First-principles data

[r2SCAN] Li-Cu-Zn compound LiCuZn6 [Pmm2]: mean interband ε2 from 800 to 2500 nm = 29
[r2SCAN] gold indium antimonide (Au5InSb2) [P21/m]: field gradient Vzz (In) = -12.4 ×10²¹ V/m², field gradient's asymmetry (In) = 0.08, quadrupole coupling size (In) = 232 MHz, highest NQR line (In) = 38.7 MHz, field gradient Vzz (Sb) = 10.6 ×10²¹ V/m², field gradient's asymmetry (Sb) = 0.11
[r2SCAN] MgPdTeO6 [P-31c]: rms displacement along one axis at 298 K (Mg) = 0.079 Å, rms displacement along one axis at 298 K (Pd) = 0.054 Å, rms displacement along one axis at 298 K (Te) = 0.055 Å, rms displacement along one axis at 298 K (O) = 0.073 Å
[r2SCAN] silver copper palladium fluoride (AgCu2PdF8) [C2/m]: mean phonon frequency = 234 cm-1, Debye temperature of the mean phonon frequency = 448 K, widest phonon gap = 0 cm-1, zero point energy = 43.5 meV/atom, isochoric specific heat at 298 K = 0.534 J/(g K)
[r2SCAN] SrYCuSe2S [Cmcm] (remark: without LO-TO splitting): highest zone-center phonon = 291 cm-1
[r²SCAN+rVV10] barium vanadium sulfide (Ba3V2S7) [P63]: mean Bader basin volume (Ba) = 26.8 Å³, mean Bader basin volume (V) = 9.7 Å³, mean Bader basin volume (S) = 31.1 Å³
[r2SCAN] scandium bismuth telluride (Sc2BiTe) [P63/mmc], (10-10)-oriented surface: work function = 3.97 eV
[r2SCAN] lithium ruthenium arsenide (LiRuAs) [P4/nmm]: quadrupole coupling size (Ru) = 52.6 MHz, highest NQR line (Ru) = 15.8 MHz, field gradient Vzz (As) = -6.59 ×10²¹ V/m², field gradient's asymmetry (As) = 0.00, quadrupole coupling size (As) = 49.5 MHz, highest NQR line (As) = 24.8 MHz
[DD-RSH-CAM] NiAs-type magnesium selenide [P63/mmc], neutral vacant magnesium site, 36 atoms/cell (remark: doubtful): net spin moment of the cell = 2 μB
[PBE] copper metaborate CuB2O4 (remark: in its own antiferromagnetic order): magnetic moment = 0.00 μB/atom
[r2SCAN] Cu6ScO8Cl [Fm-3m]: field gradient Vzz (O) = -10.1 ×10²¹ V/m², field gradient's asymmetry (O) = 0.06, quadrupole coupling size (O) = 6.22 MHz, highest NQR line (O) = 1.87 MHz
[r²SCAN with HSE06 band edges] zinc tantalum nitride (Zn2TaN3) [Cmc21], oxygen-for-nitrogen substitution, 8b position, fractional coordinates 0.16, 0.17, 0.38, equilibrated with the material's decomposition products: formation energy with Fermi level in mid gap = 0.09 eV
[r2SCAN] Ti4CuC2S [P-6m2]: volume = 12.7 Å³/atom
[r²SCAN+rVV10] Sc3AsO6 [P-1]: formation energy = -3.23 eV/atom
[HSE06] Ba2NdSbO6 [R-3], interstitial hydrogen (remark: 4f levels left out): transition level above valence band (+1/-1) = 4.01 eV, transition level below conduction band (+1/-1) = 1.72 eV
[r2SCAN] HfTi2Ni2Pd2As4 [Pm]: mean Bader basin volume (Hf) = 13.2 Å³, mean Bader basin volume (Ti) = 10.5 Å³, mean Bader basin volume (Ni) = 12.4 Å³, mean Bader basin volume (Pd) = 18.0 Å³, mean Bader basin volume (As) = 20.3 Å³
[PBEsol] Zn2Hg4TeSe5 [Cm]: formation energy = -0.32 eV/atom
[r²SCAN+rVV10 and r²SCAN] MoTeSe [R3m] (remark: signs depend on the cell's orientation): piezoelectric stress coefficient (e15) = -0.01 C/m², piezoelectric stress coefficient (e22) = -0.60 C/m², piezoelectric stress coefficient (e31) = -0.04 C/m², piezoelectric stress coefficient (e33) = -0.23 C/m²
[r2SCAN] Ba2Ca(BO3)2 [C2/m]: nearest neighbours (B–O) = 1.38 Å, nearest neighbours (Ca–O) = 2.31 Å, nearest neighbours (Ba–O) = 2.77 Å
[r2SCAN] Zr-Rh-Zn compound Zr3Rh4Zn [R-3m]: unscreened plasma energy of free electrons = 4.31 eV, least unscreened plasma energy over polarisations = 4.21 eV, lowest plasmon = 12.99 eV, sunlight absorbed by an opaque piece = 48 %, daylight through a 10 nm film = 33 %, width of hyperbolic range = 0.00 eV
[r2SCAN] amorphous SiO2/largely crystalline HfO2 with an oxide layer of 75% Ce and 25% Ta (remark: a learned potential made the glass): threshold shift = -0.373 V, added thickness = 3.074 Å, energy per cation from its crystalline oxide = 0.392 eV
[Boltzmann equation in r²SCAN] scheelite-type rubidium pertechnetate [I41/a], temperature: 300: mean width of the phonons, as a share of their frequency, at 300 K by the Boltzmann equation in r2SCAN = 14.04 %
[r²SCAN with hybrid band edges] amorphous Ho0.9Ca0.1O1.45 on top of GaN (remark: a learned potential made the glass; 4f levels left out): hole barrier = 0.911 eV
[r2SCAN] strontium palladium platinum oxide (SrPdPt2O6) [Cmmm], +1.5% (100) biaxial strain: lowest optical phonon at the zone centre (negative if imaginary) = 109.0 cm⁻¹
[r2SCAN] Y2Hf5Ir3 [Cmc21]: resistivity times mean free path along worst axis = 54.5 ×10⁻¹⁶ Ω m²
[r2SCAN] Co-Pt compound Co4Pt [I4/m], (121)-oriented surface, Co4Pt-terminated, with Co4Pt beneath: surface energy = 2.00 J/m2
[r²SCAN with HSE06 band edges] Mg3SeS2 [Immm], V on Mg's site, site 4i at 0 0 0.33: transition level above valence band (+2/+1) = 0.15 eV, transition level below conduction band (+2/+1) = 3.07 eV, transition level above valence band (+1/0) = 1.11 eV, transition level below conduction band (+1/0) = 2.11 eV
[r2SCAN] lithium neptunium sulfide (Li5NpS6) [C2/m]: energy above hull = 126 meV/atom, cohesive energy = 3.80 eV/atom, density = 3.61 g/cm³
[r²SCAN+SOC] strontium platinum oxide (Sr2Pt3O8) [C2/m], electron transport (remark: The undoped crystal's own electrons and holes change the coefficient by 10 μV/K or more up to 10¹⁸ per cm³ at 900 K, and the second set's often at heavier doping and lower temperature too. Those values hang on the gap, and on giving electrons and holes the same relaxation time. r2SCAN usually makes a gap too narrow. HSE06 gives these bands a gap of 2.90 eV): highest power factor over relaxation time (300 K) = 11 ×10¹⁰ W/(m K² s), highest power factor over relaxation time (600 K) = 17 ×10¹⁰ W/(m K² s), highest power factor over relaxation time (900 K) = 17 ×10¹⁰ W/(m K² s)
[r2SCAN] Zr-V-Ni compound Zr2VNi9 [P4/mmm]: field gradient Vzz (Zr) = 0.01 ×10²¹ V/m², field gradient Vzz (V) = -1.74 ×10²¹ V/m², field gradient's asymmetry (V) = 0.00, quadrupole coupling size (V) = 2.19 MHz, highest NQR line (V) = 0.468 MHz
[PBEsol] TiCoSb (titanium cobalt antimonide) [P4/nmm]: lowest optical phonon at the zone centre (negative if imaginary) = 87.45 cm⁻¹
[r2SCAN] La4O3N [Pm-3m]: formation energy = -2.71 eV/atom